HfRhPd2 (P4/mmm) / r2SCAN / hafnium 5d density of states at the Fermi energy per eV per hafnium atom: 0.29 / rhodium 4d density of states at the Fermi energy per eV per rhodium atom: 1.18 / palladium 4d density of states at the Fermi energy per eV per palladium atom: 0.56
BaGa₄Te₇ (No. 31) / r2SCAN+rVV10 / calculated band gap E_g: 1.23 eV
In₆WO₁₂ (No. 148), substitutional Cr on the In site / HSE06 (remark: further charges may be stable) / E_ZPL (electron capture, initial charge +1): 2.06 eV / E_rel (e⁻ capture at q = +1): 1.65 eV / mean energy of the phonons coupled to electron capture by a center of charge +1: 68 meV / lower limit of the Huang-Rhys parameter for electron capture at q = +1: 24.3 / classical electron capture barrier for charge state +1: 0.03 eV
Zr₃CAs (No. 63) / r2SCAN / bulk modulus: 158 GPa
α-gallium nitride, substitutional Si on the N site / HSE06 / ZPL energy for hole capture by the -1 charge state: 1.80 eV / mean phonon energy E_ph for capture of a hole by the -1 charge state: 65 meV
ordered In₀.₃Ga₀.₁Al₀.₆As₀.₆Sb₀.₄ (No. 5), +2% uniaxial strain along [100] / PBEsol / volume per atom: 27.1 Å³/atom
CrSbS4 (C2/m), 121Sb Mössbauer spectrum / r2SCAN+rVV10 / Sb Mössbauer shift δ (w.r.t. InSb): 1.77 mm/s / Sb quadrupole interaction eQV_zz: 3.23 mm/s / zz component of the Sb electric-field-gradient tensor in its principal axis system: -7.36 ×10²¹ V/m² / electric field gradient asymmetry η at the antimony nucleus: 0.22
Rb3As (P63/mmc), holes / r2SCAN + SOC (remark: The undoped crystal's own electrons and holes change the coefficient by 10 μV/K or more up to 10¹⁹ per cm³ at 300 K, up to 10²⁰ at 600 K and up to 10²¹ at 900 K, and the second set's often at heavier doping and lower temperature too. Those values, of which some even have their sign reversed, hang on the gap, and on giving electrons and holes the same relaxation time. r2SCAN usually makes a gap too narrow. HSE06 gives these bands a gap of 0.39 eV) / (S²σ/τ)_max at T = 300 K: 14 ×10¹⁰ W/(m K² s) / (S²σ/τ)_max at T = 600 K: 17 ×10¹⁰ W/(m K² s) / (S²σ/τ)_max at T = 900 K: 13 ×10¹⁰ W/(m K² s)